DFT results

Compound	Symmetry	Functional	Result
HfTiC2	Cmmm, #65	DFT (PBEsol)	unit cell volume 93.00 Å³; number of formula units Z 2
CsLiGd2O4	Cmcm	DFT (r2SCAN)	unit cell volume 505.0 Å³; number of formula units Z 4
ErNi4P4	I4/m, #87	DFT (PBE)	unit cell volume (18 atoms) 243.9 Å³; volume per atom 13.55 Å³
palladium monoselenide (PdSe)	P42/m, #84	DFT (PBE)	unit cell volume (Z = 8) 327.8 Å³
Pb4S3Se	R-3m, #166	PET-OMat-S (machine-learned potential)	unit cell volume (hexagonal axes) 666.6 Å³; number of formula units Z 3
TiNi2Zn	Fm-3m	DFT (r2SCAN)	unit cell volume (16 atoms) 196.3 Å³
germanium(II) fluoride (GeF2)	P41212, #92	PET-MAD-S 1.6 (machine-learned potential)	unit cell volume (12 atoms) 200.4 Å³
Pd15ZnBi4	P4/mmm, #123	DFT (r2SCAN)	unit cell volume 333.8 Å³; number of formula units Z 1; volume per atom 16.69 Å³
C15H13NO3	P-1	r²SCAN+rVV10	unit cell volume (64 atoms) 577.9 Å³
B2 AlRu	Pm-3m, #221	DFT (PBE)	unit cell volume 27.07 Å³; number of atoms in the cell 2
Ta2Se	P4/nmm, #129	DFT (r2SCAN)	unit cell volume 117.1 Å³; number of formula units Z 2; volume per atom 19.52 Å³
HfTiZr4Ga4	P4/m	DFT (r2SCAN)	unit cell volume (10 atoms) 193.8 Å³
magnesium gallium sulfide (MgGa2S4)	I-4, #82	DFT (r2SCAN)	unit cell volume (14 atoms) 311.2 Å³; volume per atom 22.23 Å³
Y2Mg6S9	C2/m, #12	hybrid DFT (HSE06)	unit cell volume 678.3 Å³; number of formula units Z 2
Hf4IrNi3	R-3m, #166	DFT (PBEsol)	unit cell volume (hexagonal axes, Z = 3) 382.4 Å³
BeHgZn2Te4	Pm, #6	MACE-MPA-0 (machine-learned potential)	unit cell volume (8 atoms) 236.7 Å³
HgZn4S2Te3	Cm, #8	PET-OMAD-S (machine-learned potential)	unit cell volume 506.5 Å³; number of atoms in the cell 20; volume per atom 25.33 Å³
PdSnF6	Fm-3m, #225	hybrid DFT (HSE06)	unit cell volume (32 atoms) 565.4 Å³
LuSbAs	C2, #5	PET-OMat-S (machine-learned potential)	unit cell volume 578.0 Å³; number of formula units Z 8
AgAl5	P-62m, #189	BEEF-vdW	unit cell volume 101.9 Å³; number of atoms in the cell 6
Li2BC5	P2/m	DFT (PBE)	unit cell volume (16 atoms) 125.9 Å³; volume per atom 7.870 Å³
Li2SnO3	C2/c	DFT (r2SCAN)	unit cell volume (24 atoms) 232.8 Å³; volume per atom 9.700 Å³
Y6NiTe5	C2/m, #12	r²SCAN+rVV10	unit cell volume 685.2 Å³; number of formula units Z 2
LiBi2PdO6	R3, #146	DFT (r2SCAN)	unit cell volume (hexagonal axes, 30 atoms) 376.2 Å³
NbCrN2	P-6m2, #187	DFT (PBE)	unit cell volume 38.69 Å³; number of atoms in the cell 4
Li5Pt2	P4/mbm, #127	r²SCAN+rVV10	unit cell volume (Z = 2) 208.3 Å³
Ta2Hf2C3	C2/m	DFT (r2SCAN)	unit cell volume (14 atoms) 184.5 Å³
tetrafluorogermane (GeF4)	I-43m, #217	r²SCAN+D4	unit cell volume (10 atoms) 150.7 Å³; volume per atom 15.07 Å³
HfZr2N2	P2/m	DFT (PBE)	unit cell volume 144.1 Å³; number of formula units Z 2
C15b MgYNi4	-	DFT (r2SCAN)	unit cell volume 334.7 Å³; number of formula units Z 4
BaTiO	P2, #3	DFT (r2SCAN)	unit cell volume 1815 Å³; number of atoms in the cell 60; volume per atom 30.25 Å³
ZnCdIn4O8	F-43m, #216	DFT (LDA)	unit cell volume (56 atoms) 733.4 Å³